First-principles data

Task: estimate the r2SCAN result for SrMgPd4Sn2 (R-3m).
Answer: unit cell volume (hexagonal axes) 483.2 Å³, number of atoms in the cell 24 and volume per atom 20.13 Å³

Q: What does PBEsol give for monoclinic Nb₆C₅?
A: The unit cell volume is 262.9 Å³ and the number of atoms in the cell is 22.

Q: What does PBEsol give for Ca₂Mn₃O₈ (calcium manganese oxide) (C2/m, No. 12)?
A: The unit cell volume (Z = 2) is 295.6 Å³.

Task: estimate the LDA result for Fe3Ge (Pm-3m).
Answer: unit cell volume 44.51 Å³ and number of atoms in the cell 4

Task: estimate the rMS-RPBEl result for intermetallic PtPd₃Co₄ (I4/mmm, No. 139).
Answer: unit cell volume 210.6 Å³, number of formula units Z 2 and volume per atom 13.16 Å³

Task: estimate the PBEsol result for GaAl₃As₂PSb (Pm, No. 6).
Answer: unit cell volume 189.3 Å³ and number of atoms in the cell 8

Task: estimate the PBEsol result for MgAg2TiSe4 (I-4).
Answer: unit cell volume (16 atoms) 404.2 Å³

Q: What does PBE give for CeIr₂Ge₂ (cerium iridium germanide) (P4/nmm, No. 129)?
A: The unit cell volume (Z = 2) is 184.5 Å³.

Q: What does r2SCAN give for Ti2VTe4 (P-1) (remark: doubtful)?
A: The unit cell volume (7 atoms) is 175.5 Å³ and the volume per atom is 25.08 Å³.

Q: What does HSE06 give for MnSnN₂ (manganese tin nitride) (Pna2₁, No. 33)?
A: The unit cell volume (Z = 4) is 226.1 Å³ and the volume per atom is 14.13 Å³.

Task: estimate the PBEsol result for LiIBr2 (R-3m).
Answer: unit cell volume (hexagonal axes, 12 atoms) 363.7 Å³

Q: What does r²SCAN+U+rVV10 give for Cu₂Si₃O₇ (Cmc2₁, No. 36)?
A: The unit cell volume (48 atoms) is 667.2 Å³.

Q: What does PET-OMat-S (machine-learned potential) give for Cr4TlGa (P4/nmm) (remark: doubtful: it relaxed to a cell whose proportions differ from the given one's by over 8%)?
A: The unit cell volume is 176.4 Å³ and the number of atoms in the cell is 12.

Task: estimate the SevenNet-l3i5 (machine-learned potential) result for AuIn2 (Fm-3m).
Answer: unit cell volume (Z = 4) 300.0 Å³ and volume per atom 25.00 Å³

Q: What does r²SCAN+rVV10 give for NaVO2 (R-3m)?
A: The unit cell volume (hexagonal axes, 12 atoms) is 122.3 Å³.

Q: What does SevenNet-0 (machine-learned potential) give for BaTaRuAs2 (I-4m2)?
A: The unit cell volume is 226.1 Å³ and the number of atoms in the cell is 10.